Pt2AlO6 in Pnnm by DFT-r2SCAN => total spin moment 1.00 μB per formula unit
KZnInSbAs in Pnma by HSE06+D3 => total spin moment 0.00 μB per formula unit
CoNi2 in Fm-3m by DFT-r2SCAN (remark: another spin order may be lower) => total spin moment 3.52 μB per formula unit
monoclinic lanthanum niobate by PBE0 => total spin moment 0.00 μB per formula unit
orthorhombic SnBa2 in Pnma, #62 by DFT-r2SCAN => total spin moment 0.00 μB per formula unit
cubic NiCo3Si8 in Pm-3m, #221 by DFT (LDA) => total spin moment 0.00 μB per formula unit
monoclinic NiAg2SiO4 in Pc, #7 by PBE+U (remark: another spin order may be lower) => total spin moment 2.0 μB per formula unit
monoclinic MoHfZnO6 in P2/c, #13 by DFT-r2SCAN => total spin moment 0.00 μB per formula unit
MnP-type iron arsenide by revPBE => total spin moment 0.00 μB per formula unit
tetragonal NiMnPt2Co4Cu4 in I4/mmm, #139 by DFT-PBEsol (remark: another spin order may be lower) => total spin moment 11.45 μB per formula unit
SnVS4 in R3m by DFT (LDA) (remark: doubtful: it relaxed to a cell whose proportions differ from the given one's by over 8%) => total spin moment 0.00 μB per formula unit
cubic TlRuBa2O6 in Fm-3m, #225 by DFT-PBEsol (remark: not the ground state) => total spin moment 3.0 μB per formula unit
monoclinic CrLi2O3 in C2/c, #15 by r²SCAN+U => total spin moment 0.00 μB per formula unit
triclinic Ag6Au2Mn in P-1, #2 by DFT-HSE06 (remark: another spin order may be lower) => total spin moment 4.62 μB per formula unit
BaScO2 in P4/nmm by DFT-r2SCAN (remark: the magnetic order is undecided) => total spin moment 0.8 μB per formula unit
tetragonal Ni2ThSi2 in I4/mmm, #139 by DFT-PBEsol => total spin moment 0.00 μB per formula unit
orthorhombic VK2F7 in Imm2, #44 by r²SCAN+rVV10 => total spin moment 0.00 μB per formula unit
monoclinic Fe2Mn2Se5 in C2, #5 by DFT-r2SCAN => total spin moment 0.00 μB per formula unit
BaPtSn2Bi in I4mm by DFT (LDA) => total spin moment 0.00 μB per formula unit
inverse spinel nickel ferrite in Imma, #74 by DFT-r2SCAN => total spin moment 2.00 μB per formula unit
hexagonal Zn4NiY in P-6m2, #187 by DFT-r2SCAN => total spin moment 0.00 μB per formula unit
hexagonal Be4MoNb in P6_3mc, #186 by DFT-r2SCAN => total spin moment 0.00 μB per formula unit
NaBa3SbO6 in R-3c by DFT-HSE06 => total spin moment 0.00 μB per formula unit
orthorhombic AlZnMg6SbTe7 in Pma2, #28 by r²SCAN+rVV10 => total spin moment 0.00 μB per formula unit